First-principles data

According to r2SCAN meta-GGA, cubic HPaRu₃ (Pm3̄m) has a plasma energy of 6.91 eV, an RMS Fermi velocity of 6.09 ×10⁵ m/s and a ρ_0λ product of 6.68 ×10⁻¹⁶ Ω m².
According to r2SCAN meta-GGA, Ba2SrPt9 (R-3m) has a volume-normalised absorption cross-section of a small spherical particle in water over 400–700 nm of 17 μm²/μm³ and a volume-normalised absorption cross-section of a small spherical particle in water over 700–1350 nm of 4.2 μm²/μm³.